Calculations on SrNi4P6 [C2/c, #15] with r²SCAN yield a calculated energy band gap of 0.3 eV.
With r2SCAN + spin-orbit coupling, we obtain for hole transport in β-Zr2O(PO4)2 a peak relaxation-time-normalized power factor at 300 K of 10 ×10¹⁰ W/(m K² s), a peak relaxation-time-normalized power factor at 600 K of 19 ×10¹⁰ W/(m K² s) and a peak relaxation-time-normalized power factor at 900 K of 21 ×10¹⁰ W/(m K² s).
Calculations on Ca2LaInSe4 [P2/m, #10] with r2SCAN+rVV10 yield a Pugh ratio (K/G) of 1.99, a longitudinal sound velocity v_L of 4.10 km/s, a S-wave velocity V_S of 2.25 km/s, a mean sound velocity v_m of 2.51 km/s, a Debye temp. of 245 K and a lower limit of lattice thermal conductivity of 0.52 W/m-K.
Calculations on Ni2GaSiGe2 [P1, #1] with r²SCAN yield an average volume per atom of 14 Å^3/atom.
With r²SCAN, we obtain for the a-HfO2–crystalline NbAlC2 interface (remark: a learned potential made the glass; this method failed its lab check) a metal gate effective work function of 3.546 eV.
Calculations on the 237Np Mössbauer spectrum of KNp2Se6 [Immm] with r2SCAN+rVV10 yield a δ_IS (Np, rel. to NpAl2) of 16 mm/s.
With r²SCAN, we obtain for the a-ZrO2–crystalline Hf3NbC4 interface (remark: a learned potential made the glass; this method failed its lab check) a metal gate effective work function of 3.913 eV.
With r²SCAN, we obtain for Ca2YRuO6 [Pc, #7] an average volume per atom of 13 Å^3/atom.
Calculations on Na2SrGeS4 [R3c, #161] with r²SCAN yield a B_0 of 32 GPa.
With r²SCAN, we obtain for AlAsO4(100) [I-4, #82] (outermost layer O, subsurface O and AlAs) a specific surface energy of 1.0 J/m².
With r²SCAN, we obtain for Zr4Ru7Si6 [Im-3m, #229] a volume-normalised absorption cross-section of a small spherical particle in water over 400–700 nm of 8.5 μm²/μm³ and a volume-normalised absorption cross-section of a small spherical particle in water over 700–1350 nm of 3.3 μm²/μm³.
With r2SCAN + spin-orbit coupling, we obtain for YVPd6 [P4/mmm, #123] a MAE of -0.13 meV per magnetic atom.
With r²SCAN, we obtain for TaVRhPt [Pmmm] a Fermi-level DOS projected onto Ta 5d orbitals (per eV per Ta atom) of 0.55, a Fermi-level DOS projected onto V 3d orbitals (per eV per V atom) of 1.00, a Fermi-level DOS projected onto Rh 4d orbitals (per eV per Rh atom) of 0.28 and a Fermi-level DOS projected onto Pt 5d orbitals (per eV per Pt atom) of 0.18.
Calculations on CaCoO2 [R-3m, #166] with r²SCAN yield a calculated minimum direct energy gap of 1.40 eV.
With HSE, we obtain for hole transport in Ho2O2(CN2) [P-3m1, #164] a Seebeck coefficient S at T = 300 K and doping concentration 1e+18 cm⁻³ of 720 μV/K, a Seebeck coefficient S at T = 300 K and doping concentration 1e+19 cm⁻³ of 522 μV/K, a Seebeck coefficient S at T = 300 K and doping concentration 1e+20 cm⁻³ of 324 μV/K and a Seebeck coefficient S at T = 300 K and doping concentration 1e+21 cm⁻³ of 129 μV/K.
With r2SCAN + spin-orbit coupling, we obtain for hole transport in BaYAuSe3 [Cmcm, #63] a Seebeck coefficient S at T = 600 K and doping concentration 1e+18 cm⁻³ of 549 μV/K, a Seebeck coefficient S at T = 600 K and doping concentration 1e+19 cm⁻³ of 354 μV/K, a Seebeck coefficient S at T = 600 K and doping concentration 1e+20 cm⁻³ of 184 μV/K and a Seebeck coefficient S at T = 600 K and doping concentration 1e+21 cm⁻³ of 76 μV/K.
With rVV10+SOC, we obtain for MnFeO2 [P4/mmm, #123] a net spin moment of 1.7 Bohr magnetons per atom.
Calculations on BaCoAl4Si2 [P4/mmm] with r²SCAN yield a plasma frequency ω_p of 3.38 eV, an rms Fermi velocity ⟨v_F²⟩^(1/2) of 5.27 ×10⁵ m/s, a ρ_0 × λ of 25.1 ×10⁻¹⁶ Ω m², a minimum plasma frequency of 3.23 eV, a maximum plasma energy ħω_p of 3.46 eV and a ρλ product along the best axis of 23.8 ×10⁻¹⁶ Ω m².
Calculations on Zr2PdPtSn2 [Pm] with r²SCAN yield a convex hull distance ΔE_hull of 1 meV/atom, an atomisation energy per atom of 5.62 eV per atom, a theoretical density of 9.28 g/cc and a formation energy with SOC of -1.005 eV per atom.
Calculations on the La(111)/Sc2Si2O7(111) interface with r2SCAN+rVV10 (remark: this method failed its lab check) yield a work of separation W_sep of 1.70 J/m², an adhesion work (no more than twice the surface energy of the metal) of 1.70 J/m² and a Young's contact angle of 4 degrees.
Calculations on cubic ScPb2TaO6 [Fm-3m, #225] with MACE-MPA-0+D3(BJ) (machine-learned potential) yield an E_f of -2.6 eV per atom.
With r2SCAN+rVV10, we obtain for K3TaPo4 [I-43m, #217] an average QTAIM atomic volume of K of 23.8 Å3, an average QTAIM atomic volume of Ta of 20.6 Å3 and an average QTAIM atomic volume of Po of 56.9 Å3.
Calculations on InGa2F9 [P321, #150] with r²SCAN yield a convex hull distance ΔE_hull of 25 meV/atom, an atomisation energy per atom of 4.18 eV per atom and a theoretical density of 4.65 g/cc.
With r²SCAN, we obtain for Sr3Fe3N5 [P-1] an average QTAIM atomic volume of Sr of 17.5 Å3, an average QTAIM atomic volume of Fe of 10.1 Å3 and an average QTAIM atomic volume of N of 15.9 Å3.
Calculations on Ag2Zn3F8 [C2/m, #12] with r2SCAN + spin-orbit coupling yield a r2SCAN band gap with spin-orbit coupling of 1.99 eV.
Calculations on 75R-SiC [R3m, #160] with r2SCAN shifted to the HSE06 gap yield a photon energy hν at the 1 per micron onset of direct absorption of 4.70 eV, a calculated onset–gap separation (E_onset − E_gap) of 1.84 eV, a photon energy hν at the 10 per micron onset of direct absorption of 5.32 eV, a direct optical absorption coefficient α at λ = 589 nm of 0.00 per μm and an ideal solar cell efficiency η (thickness L = 0.5 μm, direct absorption) of 0.0 %.
With r²SCAN, we obtain for YSc2Cu4Ge2Si2 [Immm, #71] (remark: metallic, and in good metals electrons carry most of the heat) a Pugh ratio (K/G) of 1.43, a longitudinal sound velocity v_L of 6.17 km/s, a S-wave velocity V_S of 3.71 km/s, a mean sound velocity v_m of 4.10 km/s, a Debye temp. of 486 K and a lower limit of lattice thermal conductivity of 1.2 W/m-K.
With r²SCAN, we obtain for Sc5Ni2Ag [I4/mcm, #140] a Fermi-level DOS projected onto Sc 3d orbitals (per eV per Sc atom) of 0.99, a Fermi-level DOS projected onto Ni 3d orbitals (per eV per Ni atom) of 0.26 and a Fermi-level DOS projected onto Ag 4d orbitals (per eV per Ag atom) of 0.044.
With r²SCAN, we obtain for YFeRuSi2 [I-4m2, #119] a logarithmic derivative of the magnetic moment with respect to volume of 1.14 and a bulk modulus B of 148 GPa.
With G0W0 from PBE, we obtain for Cs2Hg3I8 [Cm] (on the r2SCAN+rVV10 structure) a calculated minimum direct energy gap of 3.02 eV.
With r²SCAN, we obtain for Ba2CuF6(110) [Cmce, #64] (outermost layer F, subsurface Ba, from the bulk band edges) a conduction band minimum below the vacuum level of 3.5 eV.
Calculations on a LaGaO3/AgTa0.5Nb0.5O3 heterostructure, strained to GdScO3 (001) with a dielectric-dependent hybrid + spin-orbit coupling yield a valence-band edge of LaGaO3 above that of AgTa0.5Nb0.5O3 of -0.732 eV, a calculated energy gap of LaGaO3 of 5.56 eV and a calculated energy gap of AgTa0.5Nb0.5O3 of 2.72 eV.